Computed values

Li2BaAs2 (I4/mmm) / r2SCAN+rVV10 / mass per unit volume 4.60 g/cm^3 / cohesive energy (E_coh) 3.36 eV atom⁻¹
CaCo2RuB2 (Cmmm) / r²SCAN / mass per unit volume 6.74 g/cm^3 / cohesive energy (E_coh) 5.27 eV atom⁻¹ / D(EF) 0.64 per eV per atom
Li₆NbPS₈ (P-42m) / r²SCAN / mass per unit volume 2.12 g/cm^3 / E_compound − E_competing phases 21 meV per atom / cohesive energy (E_coh) 3.88 eV atom⁻¹
MgTe (F-43m) / PBE / mass per unit volume 3.66 g/cm^3 / E_compound − E_competing phases -445 meV per atom / cohesive energy (E_coh) 2.84 eV atom⁻¹; vs observed: MgTe (phase not stated): cohesive energy = 132 kcal/mol (four-coordinate structure); MgTe (β, wurtzite, P63mc): density = 3.81 g/cm³
Ba₃Ta₂O₇ (I4/mmm) / r²SCAN / mass per unit volume 8.14 g/cm^3 / cohesive energy (E_coh) 6.58 eV atom⁻¹ / D(EF) 0.23 per eV per atom
Ag₂CdO₄ (P2/c) / r²SCAN / mass per unit volume 6.57 g/cm^3 / E_compound − E_competing phases 157 meV per atom / cohesive energy (E_coh) 2.89 eV atom⁻¹
MgW₃H₅ (R3m) / r²SCAN / mass per unit volume 12.52 g/cm^3 / E_compound − E_competing phases 181 meV per atom / cohesive energy (E_coh) 4.05 eV atom⁻¹ / D(EF) 0.33 per eV per atom
RbBa2O (Cmme) / r2SCAN+rVV10 / mass per unit volume 2.67 g/cm^3 / cohesive energy (E_coh) 3.42 eV atom⁻¹